Computed values

At the PET-OMAD-S (machine-learned potential) level, ScZr3N (Pm-3m) shows a bulk modulus B0 of 123 GPa.
According to r2SCAN+rVV10, tetragonal Cs2AsBr5 (I4mm) has an As NQCC (absolute value) of 42.9 MHz and a highest zero-field quadrupole resonance frequency of the As nuclei of 21.5 MHz.
According to MACE-MPA-0 (machine-learned potential), rhombohedral Ag2CuAl4 (R3m) has an elastic stiffness c44 of 30.63 GPa, a Hill-averaged Poisson ratio of 0.349, a longitudinal sound speed in the polycrystalline material of 4.659 km s⁻¹, a transverse wave speed cT in a polycrystalline solid of 2.241 km s⁻¹ and a Debye temperature derived from elastic moduli of 298.2 K.
According to r2SCAN+rVV10, rhombohedral Ba2AgAl (R3m) has a reflectance (λ = 450 nm) of 48 %, a reflectance (λ = 550 nm) of 60 %, a reflectance (λ = 633 nm) of 64 % and a reflectance (λ = 650 nm) of 64 %.
According to r2SCAN meta-GGA, tetragonal Ba2Pd4AgGe3 (P-4m2) has a second-order elastic constant C11 of 116 GPa, a second-order elastic constant C12 of 55.4 GPa, a second-order elastic constant C13 of 77.3 GPa, a second-order elastic constant C33 of 106 GPa, a second-order elastic constant C44 of 29.0 GPa and a second-order elastic constant C66 of 11.9 GPa.
At the HSE06+BSE level, AgSnGaF6 (P312) shows a binding energy of the first direct exciton of 1.700 eV and a refractive index n at 589 nm with electron-hole interaction of 1.794.
According to r2SCAN meta-GGA, Pa3PuO8 (Pm-3m) has a μ_0M_s of 0.50 T and an electron spin polarisation at εF of 92 %.
According to r2SCAN with hybrid band edges, the interface between a-Hf0.6La0.4O1.54N0.17 and GaN (remark: a learned potential made the glass) has a VBO (barrier for holes) of 0.0330 eV.
At the r2SCAN meta-GGA level, the neutral point defect Hf_Al (site 1 of 2) in orthorhombic Hf2Zr2Al3 (Cmmm) (28 atoms/cell) shows a density of states N(E) averaged over approximately EF ± 0.4 eV of 0.665 states/eV per atom.
According to r2SCAN+U, monoclinic K2NpO2Cl4 (C2/m) has an energy above the convex hull of 0.0 meV atom⁻¹ and a density ρ of 3.61 g/cm3.
According to r2SCAN+rVV10, orthorhombic HfZr2Bi3 (Cmcm) has a bulk modulus B0 of 95 GPa.
At the r2SCAN+U level, monoclinic Ca2CoPoO6 (P2_1/c) shows a mean Bader atomic volume of calcium of 11.6 Å³, a mean Bader atomic volume of cobalt of 9.0 Å³, a mean Bader atomic volume of polonium of 11.8 Å³ and a mean Bader atomic volume of oxygen of 13.5 Å³.